formula  symmetry  case  theory  result
Co2ZnSn  Fm-3m  (110) plane strained biaxially by +1.6%  GGA-PBEsol  lowest optical phonon at the zone centre (negative if imaginary) 164.0 cm⁻¹
Ca2Al2Se5  P-3m1  -  rev-vdW-DF2  lowest optical phonon at the zone centre (negative if imaginary) 37.19 cm⁻¹; mean lattice thermal conductivity at 300 K 6.942 W/(m K); lattice thermal conductivity across the c axis at 300 K 9.909 W/(m K); lattice thermal conductivity along the c axis at 300 K 1.009 W/(m K); mean lattice thermal conductivity at 300 K with a single isotope of each element 7.256 W/(m K)
ordered Mg0.75Zn0.25Se  Amm2  -  r²SCAN  lowest optical phonon at the zone centre (negative if imaginary) 54.49 cm⁻¹
anti-K2NiF4-type Ca4Bi2O  -  [100]–[001] shear strain: +4.5%  r2SCAN+D3(BJ)-ATM  lowest optical phonon at the zone centre (negative if imaginary) 62.74 cm⁻¹; mean electronic relative permittivity 8.751; long-wavelength refractive index (mean over directions) 2.958